compound, symmetry, theory, remark, result
BiTeS, C2/m, PET-OMAD-S (machine-learned potential), -, unit cell volume (Z = 4) 356.3 Å³
LiClF2, R-3m, r2SCAN+rVV10, -, unit cell volume (hexagonal axes) 157.9 Å³; number of formula units Z 3; volume per atom 13.16 Å³
La2ThSnS6, P21/m, r2SCAN+rVV10, -, unit cell volume 491.4 Å³; number of formula units Z 2; volume per atom 24.57 Å³
ZnZrTe, P4/nmm, r2SCAN+D4, -, unit cell volume 130.5 Å³; number of atoms in the cell 6
alpha-GaN, -, GGA-PBEsol, -, cell volume V (Z = 2) 45.44 Å³
BaBiBO4, C2/m, HSE06, -, conventional cell volume 444.4 Å³; number of atoms in the cell 28
LaI3, R-3, LDA, -, "conventional cell volume (hexagonal axes, Z = 6) 1052 Å³"
LaPtNiZn, R3m, LDA, -, volume of the conventional unit cell (hexagonal axes) 221.8 Å³; number of formula units Z 3
NiPd2CuSn2, Immm, PET-OMat-S (machine-learned potential), -, unit cell volume (Z = 2) 201.2 Å³; volume per atom 16.76 Å³
SrTiO3, P63/mmc, rigid-ion Morse (force field), -, volume of the unit cell 377.3 Å³; number of formula units Z 6; volume per atom 12.58 Å³
Sr2TiSnO6, P4mm, rigid-ion Morse (force field), doubtful, unit cell volume (Z = 1) 127.5 Å³
ordered Cd0.5Hg0.25Zn0.25Se0.75S0.25, Pmm2, GGA-PBEsol, -, unit-cell volume 206.2 Å³; number of atoms in the cell 8